Simulation summary

r2SCAN run on Ni4AuAl3 (P4/mmm) finished: volume of the unit cell = 98.14 Å³, number of atoms in the cell = 8
r2SCAN run on BaTe2 (barium ditelluride) (I4/mcm) finished: volume of the unit cell = 474.2 Å³, number of formula units Z = 4
r2SCAN run on WB3 (P-3m1) finished: volume of the unit cell (Z = 2) = 69.92 Å³
HSE06 run on Mo4Rh8Co3Ru (Cm) finished: volume of the unit cell = 432.9 Å³, number of atoms in the cell = 32
HSE12s+SOC run on CaLaIr2 (Fm-3m) finished: volume of the unit cell (Z = 4) = 340.3 Å³
SevenNet-0 (machine-learned potential) run on Ti2V3Si4 (P21/c) finished: volume of the unit cell (Z = 2) = 248.8 Å³
PBEsol run on ZrSnSe2S2 (P-4) finished: volume of the unit cell = 347.7 Å³, number of formula units Z = 2
PBEsol run on Fe3Pt2Ni (C2/m) finished: volume of the unit cell (12 atoms) = 152.6 Å³, volume per atom = 12.72 Å³
PBE run on TiPdSi2 (Pmn21) finished: volume of the unit cell = 116.9 Å³, number of formula units Z = 2
PBEsol run on Ti3ZnO (Pm-3m) finished: volume of the unit cell = 66.30 Å³, number of atoms in the cell = 5
r2SCAN run on HfGe7O16 (P2) finished: volume of the unit cell = 375.6 Å³, number of formula units Z = 1
SevenNet-l3i5 (machine-learned potential) run on Sc2ZrGa (P4/mmm) finished: volume of the unit cell (4 atoms) = 88.35 Å³
BLYP run on SrYAgSSe2 (Cmcm) finished: volume of the unit cell (Z = 4) = 640.2 Å³, volume per atom = 26.67 Å³
SevenNet-0 (machine-learned potential) run on MgAlGaO4 (Cm) finished: volume of the unit cell (Z = 4) = 283.9 Å³
HSE06 run on TaIr2 (Fd-3m) finished: volume of the unit cell (24 atoms) = 376.6 Å³, volume per atom = 15.69 Å³
PBEsol run on CrMoO6 (Pmm2) finished: volume of the unit cell = 110.0 Å³, number of atoms in the cell = 8